According to r²SCAN, CeTm3S6 [P21/m] has a C11 of 132 GPa, a C12 of 39.0 GPa, a C13 of 57.0 GPa, a C22 of 137 GPa, a C23 of 54.2 GPa and a C33 of 143 GPa.
At the r²SCAN+rVV10 level, C13H12N4O [P21] shows a C11 of 12.3 GPa, a C12 of 12.3 GPa, a C13 of 8.9 GPa, a C22 of 21.6 GPa, a C23 of 11.7 GPa and a C33 of 16.6 GPa.
According to r²SCAN, MoRu3 [Imm2] has a C44 of 181 GPa, a C55 of 155 GPa and a C66 of 168 GPa.
According to r²SCAN+rVV10, H2S [Pbcm] has a C11 of 15.4 GPa, a C12 of 6.3 GPa, a C13 of 4.9 GPa, a C22 of 20.5 GPa, a C23 of -0.6 GPa and a C33 of 19.2 GPa.
According to r²SCAN, Sb2O3 [Pccn] has a C11 of 30.4 GPa, a C12 of 2.3 GPa, a C13 of 14.8 GPa, a C22 of 91.4 GPa, a C23 of -7.5 GPa and a C33 of 96.7 GPa.
At the r²SCAN level, LaNi2Zn3 [P6/mmm] shows a C11 of 150 GPa, a C12 of 68.3 GPa, a C13 of 91.0 GPa, a C33 of 158 GPa and a C44 of 49.0 GPa.
According to r²SCAN+rVV10, CrO3 [P21/c] has a C46 of -2.7 GPa.
At the r²SCAN level, SrGaO(BO3) [Pccn] shows a C11 of 130 GPa, a C12 of 70.8 GPa, a C13 of 52.8 GPa, a C22 of 89.1 GPa, a C23 of 33.7 GPa and a C33 of 149 GPa.
At the r²SCAN level, Zr2TaC3 [Pnma] shows a C11 of 527 GPa, a C12 of 118 GPa, a C13 of 149 GPa, a C22 of 560 GPa, a C23 of 117 GPa and a C33 of 530 GPa.
At the r²SCAN level, Zr4InC2 [R-3m] shows a C11 of 282 GPa, a C12 of 60.1 GPa, a C13 of 56.9 GPa, a C33 of 235 GPa, a C44 of 46.5 GPa and a C14 of 20.8 GPa.
According to r²SCAN, BaBi2Ga2O7 [C2] has a C11 of 105 GPa, a C12 of 49.7 GPa, a C13 of 23.8 GPa, a C22 of 76.3 GPa, a C23 of 11.2 GPa and a C33 of 49.2 GPa.
According to r²SCAN, MnNiAs6 [C2/m] has a C46 of 0.6 GPa.